CuBO$_2$ (space group I$\bar{4}$2d), electrons by HSE06 + SOC => max. power factor/τ (T = 300 K) 3.0 ×10¹⁰ W/(m K² s), max. power factor/τ (T = 600 K) 8.4 ×10¹⁰ W/(m K² s), max. power factor/τ (T = 900 K) 15 ×10¹⁰ W/(m K² s)
NaAsS$_2$ (space group P2$_1$/c), electrons by r2SCAN + SOC => maximum S²σ/τ at room temperature for abs(S) ≥ 100 μV/K 7.3 ×10¹⁰ W/(m K² s)
La$_2$Hf$_2$O$_7$ (space group Cmc2$_1$), electrons by HSE06 + SOC => max. power factor/τ (T = 300 K) 5.5 ×10¹⁰ W/(m K² s), max. power factor/τ (T = 600 K) 11 ×10¹⁰ W/(m K² s), max. power factor/τ (T = 900 K) 15 ×10¹⁰ W/(m K² s)
YBiSn$_2$O$_7$ (space group Imma), holes by r2SCAN + SOC => max. power factor/τ (T = 300 K) 5.1 ×10¹⁰ W/(m K² s), max. power factor/τ (T = 600 K) 16 ×10¹⁰ W/(m K² s), max. power factor/τ (T = 900 K) 25 ×10¹⁰ W/(m K² s)
ordered MgTe$_{0.75}$S$_{0.25}$ (space group Pmm2), electrons by HSE06 + SOC => max. power factor/τ (T = 300 K) 2.0 ×10¹⁰ W/(m K² s), max. power factor/τ (T = 600 K) 6.0 ×10¹⁰ W/(m K² s), max. power factor/τ (T = 900 K) 13 ×10¹⁰ W/(m K² s)
Mg$_2$Ta$_2$O$_7$ (space group P$\bar{1}$), electrons by HSE06 + SOC => maximum S²σ/τ at room temperature for abs(S) ≥ 100 μV/K 12 ×10¹⁰ W/(m K² s)
CaYBiSe4 (space group P2/m), electrons by HSE06 + SOC => max. power factor/τ (T = 300 K) 8.2 ×10¹⁰ W/(m K² s), max. power factor/τ (T = 600 K) 19 ×10¹⁰ W/(m K² s), max. power factor/τ (T = 900 K) 32 ×10¹⁰ W/(m K² s)
Ba3SrS4 (space group Cmmm), holes by HSE06 + SOC => maximum S²σ/τ at room temperature for abs(S) ≥ 100 μV/K 24 ×10¹⁰ W/(m K² s)
RbBe$_2$(BO$_3$)F$_2$ (space group R$\bar{3}$c), holes by r2SCAN + SOC => max. power factor/τ (T = 300 K) 14 ×10¹⁰ W/(m K² s), max. power factor/τ (T = 600 K) 21 ×10¹⁰ W/(m K² s), max. power factor/τ (T = 900 K) 24 ×10¹⁰ W/(m K² s)
BaCuGaF$_6$ (space group C2), holes by HSE06 + SOC (remark: The holes are so heavy that they may hop rather than move in bands, which the calculation assumes) => max. power factor/τ (T = 300 K) 4.8 ×10¹⁰ W/(m K² s), max. power factor/τ (T = 600 K) 3.3 ×10¹⁰ W/(m K² s), max. power factor/τ (T = 900 K) 2.4 ×10¹⁰ W/(m K² s)
NaAl(CO$_3$)(OH)$_2$ (space group Imma), electrons by r2SCAN + SOC => max. power factor/τ (T = 300 K) 5.3 ×10¹⁰ W/(m K² s), max. power factor/τ (T = 600 K) 14 ×10¹⁰ W/(m K² s), max. power factor/τ (T = 900 K) 24 ×10¹⁰ W/(m K² s)
BiSb$_3$Te$_6$ (space group Cm), electrons by r2SCAN + SOC (remark: The undoped crystal's own electrons and holes change the coefficient by 10 μV/K or more up to 10¹⁸ per cm³ at 300 K, up to 10¹⁹ at 600 K and up to 10²⁰ at 900 K, and the second set's often at heavier doping and lower temperature too. Those values, of which some even have their sign reversed, hang on the gap, and on giving electrons and holes the same relaxation time. r2SCAN usually makes a gap too narrow. HSE06 gives these bands a gap of 0.12 eV) => maximum S²σ/τ at 600 K for abs(S) ≥ 100 μV/K 11 ×10¹⁰ W/(m K² s), maximum S²σ/τ at 900 K for abs(S) ≥ 100 μV/K 22 ×10¹⁰ W/(m K² s)
AgZnInF$_6$ (space group P$\bar{3}$1c), electrons by HSE06 + SOC => max. power factor/τ (T = 300 K) 2.9 ×10¹⁰ W/(m K² s), max. power factor/τ (T = 900 K) 16 ×10¹⁰ W/(m K² s)
Sr4Al6O12Se (space group I-43m), electrons by HSE06 + SOC => max. power factor/τ (T = 300 K) 2.7 ×10¹⁰ W/(m K² s), max. power factor/τ (T = 600 K) 7.4 ×10¹⁰ W/(m K² s), max. power factor/τ (T = 900 K) 13 ×10¹⁰ W/(m K² s)
YNbRh$_2$Sb$_2$ (space group Pmn2$_1$), electrons by r2SCAN + SOC (remark: The undoped crystal's own electrons and holes change the coefficient by 10 μV/K or more up to 10¹⁸ per cm³ at 600 K and up to 10¹⁹ at 900 K, and the second set's often at heavier doping and lower temperature too. Those values hang on the gap, and on giving electrons and holes the same relaxation time. HSE06 gives these bands a gap of 1.07 eV) => max. power factor/τ (T = 300 K) 7.7 ×10¹⁰ W/(m K² s), max. power factor/τ (T = 600 K) 19 ×10¹⁰ W/(m K² s), max. power factor/τ (T = 900 K) 30 ×10¹⁰ W/(m K² s)
SrGeF$_6$ (space group R$\bar{3}$), electrons by r2SCAN + SOC => max. power factor/τ (T = 300 K) 3.3 ×10¹⁰ W/(m K² s), max. power factor/τ (T = 600 K) 9.1 ×10¹⁰ W/(m K² s), max. power factor/τ (T = 900 K) 16 ×10¹⁰ W/(m K² s)
LiYS$_2$ (space group R$\bar{3}$m), holes by r2SCAN + SOC => max. power factor/τ (T = 300 K) 9.1 ×10¹⁰ W/(m K² s), max. power factor/τ (T = 600 K) 26 ×10¹⁰ W/(m K² s), max. power factor/τ (T = 900 K) 53 ×10¹⁰ W/(m K² s)
Sr(ClO$_3$)$_2$ (space group Fdd2), holes by HSE06 + SOC (remark: The holes are so heavy that they may hop rather than move in bands, which the calculation assumes) => max. power factor/τ (T = 300 K) 12 ×10¹⁰ W/(m K² s), max. power factor/τ (T = 600 K) 14 ×10¹⁰ W/(m K² s), max. power factor/τ (T = 900 K) 13 ×10¹⁰ W/(m K² s)
BiInTe3 (space group P21/m), holes by r2SCAN + SOC (remark: The undoped crystal's own electrons and holes change the coefficient by 10 μV/K or more up to 10¹⁹ per cm³ at 300 K, up to 10²⁰ at 600 K and up to 10²⁰ at 900 K, and the second set's often at heavier doping and lower temperature too. Those values, of which some even have their sign reversed, hang on the gap, and on giving electrons and holes the same relaxation time. r2SCAN usually makes a gap too narrow. HSE06 gives these bands a gap of 0.24 eV) => maximum S²σ/τ at 600 K for abs(S) ≥ 100 μV/K 15 ×10¹⁰ W/(m K² s)
CuAuAl$_2$O$_4$ (space group P$\bar{6}$m2), electrons by HSE06 + SOC => max. power factor/τ (T = 300 K) 5.0 ×10¹⁰ W/(m K² s), max. power factor/τ (T = 600 K) 19 ×10¹⁰ W/(m K² s), max. power factor/τ (T = 900 K) 35 ×10¹⁰ W/(m K² s)
MgPtF$_6$ (space group R$\bar{3}$), electrons by r2SCAN + SOC (remark: The electrons are so heavy that they may hop rather than move in bands, which the calculation assumes) => max. power factor/τ (T = 300 K) 16 ×10¹⁰ W/(m K² s), max. power factor/τ (T = 600 K) 17 ×10¹⁰ W/(m K² s), max. power factor/τ (T = 900 K) 14 ×10¹⁰ W/(m K² s)
MgP$_2$O$_6$ (space group C2/c), electrons by HSE06 + SOC => max. power factor/τ (T = 300 K) 3.0 ×10¹⁰ W/(m K² s), max. power factor/τ (T = 600 K) 8.2 ×10¹⁰ W/(m K² s), max. power factor/τ (T = 900 K) 15 ×10¹⁰ W/(m K² s)
SrSnS$_2$ (space group P2$_1$/c), holes by r2SCAN + SOC => maximum S²σ/τ at room temperature for abs(S) ≥ 100 μV/K 4.3 ×10¹⁰ W/(m K² s), maximum S²σ/τ at 600 K for abs(S) ≥ 100 μV/K 15 ×10¹⁰ W/(m K² s)
Ba$_2$DyBiO$_6$ (space group Fm$\bar{3}$m), holes by r2SCAN + SOC => max. power factor/τ (T = 300 K) 33 ×10¹⁰ W/(m K² s), max. power factor/τ (T = 600 K) 58 ×10¹⁰ W/(m K² s), max. power factor/τ (T = 900 K) 72 ×10¹⁰ W/(m K² s)
CaSnF$_6$ (space group Fm$\bar{3}$m), holes by HSE06 + SOC (remark: The holes are so heavy that they may hop rather than move in bands, which the calculation assumes) => max. power factor/τ (T = 300 K) 27 ×10¹⁰ W/(m K² s), max. power factor/τ (T = 600 K) 31 ×10¹⁰ W/(m K² s), max. power factor/τ (T = 900 K) 30 ×10¹⁰ W/(m K² s)
MgSiF$_6$ (space group R$\bar{3}$), electrons by HSE06 + SOC => max. power factor/τ (T = 300 K) 3.1 ×10¹⁰ W/(m K² s), max. power factor/τ (T = 600 K) 8.8 ×10¹⁰ W/(m K² s), max. power factor/τ (T = 900 K) 16 ×10¹⁰ W/(m K² s)
RhAsSe (space group P2$_1$3), holes by HSE06 + SOC => max. power factor/τ (T = 300 K) 30 ×10¹⁰ W/(m K² s), max. power factor/τ (T = 600 K) 70 ×10¹⁰ W/(m K² s), max. power factor/τ (T = 900 K) 110 ×10¹⁰ W/(m K² s)
half-Heusler LiAlSi, electrons by HSE06 + SOC => maximum S²σ/τ at 900 K for abs(S) ≥ 100 μV/K 40 ×10¹⁰ W/(m K² s)
AgInTeS$_4$ (space group Imma), electrons by r2SCAN + SOC (remark: The undoped crystal's own electrons and holes change the coefficient by 10 μV/K or more up to 10¹⁸ per cm³ at 900 K, and the second set's often at heavier doping and lower temperature too. Those values hang on the gap, and on giving electrons and holes the same relaxation time. r2SCAN usually makes a gap too narrow. HSE06 gives these bands a gap of 1.16 eV) => max. power factor/τ (T = 300 K) 5.2 ×10¹⁰ W/(m K² s), max. power factor/τ (T = 600 K) 15 ×10¹⁰ W/(m K² s), max. power factor/τ (T = 900 K) 25 ×10¹⁰ W/(m K² s)
MgSb$_2$Se$_4$ (space group C2/m), holes by r2SCAN + SOC (remark: The undoped crystal's own electrons and holes change the coefficient by 10 μV/K or more up to 10¹⁸ per cm³ at 900 K, and the second set's often at heavier doping and lower temperature too. Those values hang on the gap, and on giving electrons and holes the same relaxation time. r2SCAN usually makes a gap too narrow. HSE06 gives these bands a gap of 1.21 eV) => max. power factor/τ (T = 300 K) 5.9 ×10¹⁰ W/(m K² s), max. power factor/τ (T = 600 K) 17 ×10¹⁰ W/(m K² s), max. power factor/τ (T = 900 K) 32 ×10¹⁰ W/(m K² s)
Sr$_2$ZnAsP (space group Cmc2$_1$), electrons by HSE06 + SOC => maximum S²σ/τ at room temperature for abs(S) ≥ 100 μV/K 4.9 ×10¹⁰ W/(m K² s), maximum S²σ/τ at 600 K for abs(S) ≥ 100 μV/K 14 ×10¹⁰ W/(m K² s), maximum S²σ/τ at 900 K for abs(S) ≥ 100 μV/K 31 ×10¹⁰ W/(m K² s)
ordered BeTe$_{0.6}$Se$_{0.4}$ (space group I$\bar{4}$m2), electrons by r2SCAN + SOC => max. power factor/τ (T = 300 K) 6.6 ×10¹⁰ W/(m K² s), max. power factor/τ (T = 600 K) 20 ×10¹⁰ W/(m K² s), max. power factor/τ (T = 900 K) 38 ×10¹⁰ W/(m K² s)